Simulation summary

With r2SCAN, harmonic, we obtain for L10 TiGa (P4/mmm) a band-edge frequency ratio f_upper/f_lower of the first phononic bandgap calculated with r2SCAN (1 if no gap exists) of 1, an E_ZPE (r2SCAN) of 36.3 meV atom⁻¹ and a vib. entropy (298 K, r2SCAN) of 58.0 J/(mol K).

With DFT-PBEsol, we obtain for rock-salt tin telluride (SnTe) an average linear thermal expansion coefficient at 300 K of 18.73 ppm/°C, a mode-averaged Grüneisen parameter at T = 300 K of 2.105, a Cp(300 K) of 50.96 J/(mol K) and a third-law entropy at 298.15 K of 100.26 J/(mol K). In the lab, it shows a linear thermal expansion coefficient of 20.8 10⁻⁶/K (300 K), a heat capacity of 51.5 J/(mol K) (298.15 K) and a standard entropy of 101 J/(mol K) (298 K).

Calculations on rhombohedral MgCdSe₂ (R3m) with PET-OMAD-S (machine-learned potential) yield a lowest ω_opt(Γ) (< 0 if imaginary) of 38.24 cm-1, an average linear thermal expansion coefficient at 300 K of 4.800 ppm/°C, a mode-averaged Grüneisen parameter at T = 300 K of 0.490, a Cp(300 K) of 94.60 J/(mol K) and a third-law entropy at 298.15 K of 154.52 J/(mol K).

Calculations on trigonal Cd₂BaP₂ (P3̄m1) with DFT-PBEsol yield a third-law entropy at 298.15 K of 187.50 J/(mol K).

Calculations on triclinic Gd₃AgO₆ (P1̄) with PET-OMat, harmonic (on a structure that the potential relaxed and DFT didn't) yield an edge ratio ν_high/ν_low of the lowest-lying vibrational band gap predicted by an ML potential (1 for a gapless spectrum) of 1, a vibrational zero-point energy calculated with a machine learning force field of 52.0 meV atom⁻¹, a harmonic lattice entropy at 298 K from ML force field phonons of 246 J/(mol K) and a harmonic heat capacity at 298 K by a learned potential of 209 J/(mol K).

With PET-MAD, by thermodynamic integration, we obtain for Zr5CuSn3 (P63/mcm) a melting temperature Tm calculated with a foundation potential of 2080 K, a heat of fusion by a universal potential of 342.0 kJ/mol and a relative volume change upon melting from a universal machine-learning interatomic potential of 7.0 %.

With PBEsol, quasi-harmonic to first order, at constant pressure, with the electrons' part, if any, we obtain for cubic Ru₂Mg₃ (P4₁32) a constant-pressure heat capacity at 300 K calculated with PBEsol of 117.0 J/(mol K).

With DFT-PBEsol, we obtain for L12 Pt₃Y a lowest ω_opt(Γ) (< 0 if imaginary) of 124.0 cm-1, an average linear thermal expansion coefficient at 300 K of 9.581 ppm/°C, a mode-averaged Grüneisen parameter at T = 300 K of 2.335, a Cp(300 K) of 100.04 J/(mol K) and a third-law entropy at 298.15 K of 155.60 J/(mol K).